monoclinic silver scandium uranium sulfide Ag₂Sc₂US₆ [C2/m]
functional: HSE06
theoretical bandgap: 2.38 eV

orthorhombic lead germanide PbGe [Pmma]
functional: PBEsol
remark: doubtful: it relaxed to a cell whose proportions differ from the given one's by over 8%
theoretical bandgap: 0.00 eV

orthorhombic intermetallic ScTiIr [Pnma], (100) face, t_film = 9.7 Å
functional: HSE12s
theoretical bandgap: 0.00 eV

orthorhombic C₂Cl₄N₃P [Cmcm], under 1.5 GPa
functional: r²SCAN+rVV10
theoretical bandgap: 3.80 eV

alpha-PbAlO₄B
functional: HSE06
theoretical bandgap: 4.05 eV

ScPb2TaO6 [P4/mbm]
functional: HSE06
theoretical bandgap: 2.83 eV

FrNaHgF6 [P312]
functional: HSE06
theoretical bandgap: 2.56 eV

hexagonal tin tantalum telluride SnTa₃Te₆ [P6₃/mcm]
functional: r²SCAN+rVV10
theoretical bandgap: 0.00 eV

gamma-Si₃N₄, biaxially strained by +3% in the (111) plane
functional: sX-LDA
theoretical bandgap: 3.75 eV
expt.: unstrained Si3N4 (γ, spinel, Fd-3m): band gap 5.05 eV (direct)

monoclinic cesium neptunium plutonium telluride Cs₂Np₂PuTe₆ [C2/m]
functional: HSE06
theoretical bandgap: 0.00 eV

Zn3BeS4 [I-42m]
functional: DD-r²SCANH with spin-orbit coupling
theoretical bandgap: 4.59 eV

tetragonal intermetallic In₂Al [I4/mcm]
functional: HSE06
theoretical bandgap: 0.00 eV

orthorhombic potassium platinum oxide KPt₃O₆ [Cmmm]
functional: HSE06
theoretical bandgap: 0.00 eV

Zn₀.₅Mg₀.₅WO₄ [P2/c], random substitutional alloy
functional: HSE06
theoretical bandgap: 4.62 eV

monoclinic thallium magnesium uranium sulfide Tl₃Mg₂US₆ [C2/m]
functional: HSE06
theoretical bandgap: 2.13 eV

trigonal AlIn₃As₂Sb₂ [P3m1]
functional: rev-vdW-DF2
theoretical bandgap: 0.00 eV